DFT results

[r2SCAN+rVV10] C5H10BrN3O (P-1): stiffness matrix element C24 = -0.9 GPa, stiffness matrix element C25 = -1.0 GPa, stiffness matrix element C26 = -2.5 GPa, stiffness matrix element C34 = -0.5 GPa, stiffness matrix element C35 = 1.4 GPa, stiffness matrix element C36 = 2.8 GPa
[r2SCAN] ZnIrTa (Cmcm): stiffness matrix element C44 = 63.5 GPa, stiffness matrix element C55 = 113 GPa, stiffness matrix element C66 = 95.5 GPa
[r2SCAN] Co12P7 (P-6): stiffness matrix element C11 = 331 GPa, stiffness matrix element C12 = 146 GPa, stiffness matrix element C13 = 156 GPa, stiffness matrix element C33 = 359 GPa, stiffness matrix element C44 = 89.8 GPa
[r2SCAN+U] V2FeO4 (I41/a): stiffness matrix element C16 = -1.6 GPa
[r2SCAN] Zn4Mg2Sr3 (C2/m): stiffness matrix element C11 = 38.6 GPa, stiffness matrix element C12 = 36.0 GPa, stiffness matrix element C13 = 19.1 GPa, stiffness matrix element C22 = 44.8 GPa, stiffness matrix element C23 = 28.8 GPa, stiffness matrix element C33 = 41.2 GPa
[r2SCAN+U] TiCr2La2BaO9 (Cmmm): stiffness matrix element C44 = 106 GPa, stiffness matrix element C55 = 113 GPa, stiffness matrix element C66 = 120 GPa
[r2SCAN] Ru2Ba5O10 (P63/mmc): stiffness matrix element C11 = 112 GPa, stiffness matrix element C12 = 59.0 GPa, stiffness matrix element C13 = 67.1 GPa, stiffness matrix element C33 = 236 GPa, stiffness matrix element C44 = 38.8 GPa
[r2SCAN] HfMnCuSe4 (Imma): stiffness matrix element C44 = 33.8 GPa, stiffness matrix element C55 = 30.0 GPa, stiffness matrix element C66 = 17.8 GPa
[r2SCAN] SrPtAs2 (Cmcm): stiffness matrix element C11 = 123 GPa, stiffness matrix element C12 = 56.8 GPa, stiffness matrix element C13 = 58.0 GPa, stiffness matrix element C22 = 149 GPa, stiffness matrix element C23 = 59.8 GPa, stiffness matrix element C33 = 146 GPa
[r2SCAN+rVV10] C14H10O6U (C2/m): stiffness matrix element C11 = 14.4 GPa, stiffness matrix element C12 = 4.7 GPa, stiffness matrix element C13 = 11.0 GPa, stiffness matrix element C22 = 62.4 GPa, stiffness matrix element C23 = 17.9 GPa, stiffness matrix element C33 = 38.3 GPa
[r2SCAN] Pd12TaLa3 (P4/mmm): stiffness matrix element C11 = 209 GPa, stiffness matrix element C12 = 98.7 GPa, stiffness matrix element C13 = 100 GPa, stiffness matrix element C33 = 200 GPa, stiffness matrix element C44 = 58.1 GPa, stiffness matrix element C66 = 64.2 GPa
[r2SCAN] Cu2ZnGeTe2S2 (C2): stiffness matrix element C46 = 1.9 GPa
[r2SCAN] iron monoaluminide (FeAl) (R-3m): stiffness matrix element C11 = 212 GPa, stiffness matrix element C12 = 98.2 GPa, stiffness matrix element C13 = 90.8 GPa, stiffness matrix element C33 = 226 GPa, stiffness matrix element C44 = 80.6 GPa, stiffness matrix element C14 = -5.2 GPa
[r2SCAN] silicon (Si) (Cm): stiffness matrix element C44 = 41.0 GPa, stiffness matrix element C55 = 50.3 GPa, stiffness matrix element C66 = 45.8 GPa, stiffness matrix element C15 = -0.1 GPa, stiffness matrix element C25 = 5.6 GPa, stiffness matrix element C35 = -7.3 GPa
[r2SCAN] ordered Ta0.5Nb0.5ON (C2/m): stiffness matrix element C11 = 335 GPa, stiffness matrix element C12 = 164 GPa, stiffness matrix element C13 = 145 GPa, stiffness matrix element C22 = 399 GPa, stiffness matrix element C23 = 108 GPa, stiffness matrix element C33 = 422 GPa
[r2SCAN+rVV10] Bi4RuBr2 (C2/m): stiffness matrix element C11 = 41.8 GPa, stiffness matrix element C12 = 5.8 GPa, stiffness matrix element C13 = -3.3 GPa, stiffness matrix element C22 = 77.8 GPa, stiffness matrix element C23 = 5.0 GPa, stiffness matrix element C33 = 50.0 GPa